- clinopyroxene magnesium metagermanate (space group C2/c), (010) face, top layer 2 O, then Mg: DFT-r2SCAN outward displacement of the outermost O atoms relative to the slab centre -0.01 angstrom
- beta-lanthanum, (111) face, top layer La, then La: DFT-r2SCAN outward displacement of the outermost La atoms relative to the slab centre -0.12 angstrom
- tetragonal SrBiSe2F (space group P4/nmm), (112) face, top layer SrSe, then Bi: r2SCAN+rVV10 outward displacement of the outermost Se atoms relative to the slab centre -0.06 angstrom, outward displacement of the outermost Sr atoms relative to the slab centre -0.40 angstrom
- CoPSe (space group Pbca), (010) surface, ending in Se over CoP: DFT-r2SCAN outward displacement of the outermost Se atoms relative to the slab centre 0.03 angstrom
- tetragonal Ti4NiIr3 (space group I4/mmm), (001) face, top layer a half layer of Ir, then 2 Ti, NiIr, 2 Ti, 2 Ir and 2 Ti: DFT-r2SCAN outward displacement of the outermost Ir atoms relative to the slab centre -0.38 angstrom
- Cs2LiLuCl6 (space group Fm-3m), (111) surface, ending in half a plane of Li over CsCl3: r2SCAN+rVV10 outward displacement of the outermost Li atoms relative to the slab centre -0.84 angstrom
- rhombohedral Co3Ga4 (space group R-3m), (01-12) face, top layer a half layer of Co, then 2 Ga: DFT-r2SCAN outward displacement of the outermost Co atoms relative to the slab centre -0.28 angstrom
- Bi4SeS5 (space group C2/m), (001) surface, ending in half a plane of S over S and Bi: r2SCAN+rVV10 outward displacement of the outermost S atoms relative to the slab centre 0.09 angstrom
- monoclinic BaCaCuO3 (space group C2/m), (001) face, top layer Ba, then O: DFT-r2SCAN (remark: The ionisation energy lies outside the usual range, so it may be wrong) outward displacement of the outermost Ba atoms relative to the slab centre -0.16 angstrom
- tetragonal TaNi3Pt4 (space group I4/mmm), (114) face, top layer TaNi3Pt4, then TaNi3Pt4: DFT-r2SCAN outward displacement of the outermost Ni atoms relative to the slab centre -0.04 angstrom, outward displacement of the outermost Ta atoms relative to the slab centre -0.14 angstrom
- trigonal Nd2TeS2 (space group P-3m1), (01-11) face, top layer S, then Nd: r2SCAN+rVV10 outward displacement of the outermost S atoms relative to the slab centre 0.08 angstrom
- cubic europium(II) fluoride, (110) face, top layer EuF2, then EuF2: DFT-r2SCAN outward displacement of the outermost Eu atoms relative to the slab centre -0.13 angstrom, outward displacement of the outermost F atoms relative to the slab centre -0.10 angstrom
- Sc3Ir4Zn (space group P4/mmm), (110) surface, ending in Sc3Ir4Zn over Sc3Ir4Zn: DFT-r2SCAN outward displacement of the outermost Sc atoms relative to the slab centre 0.12 angstrom, outward displacement of the outermost Zn atoms relative to the slab centre 0.06 angstrom
- Ba4Ti3O10 (space group Fmm2), (110) surface, ending in half a plane of O over half a plane of O, BaO, Ti, half a plane of O and BaO: DFT-r2SCAN outward displacement of the outermost O atoms relative to the slab centre -0.26 angstrom
- ScAlCO (space group P63mc), (10-10) surface, ending in half a plane of Al2O2 over ScC: DFT-r2SCAN outward displacement of the outermost Al atoms relative to the slab centre -0.35 angstrom, outward displacement of the outermost O atoms relative to the slab centre -0.09 angstrom
- tetragonal DyCr2Si2 (space group I4/mmm), (001) face, top layer a half layer of Dy, then Si: DFT-r2SCAN outward displacement of the outermost Dy atoms relative to the slab centre -0.26 angstrom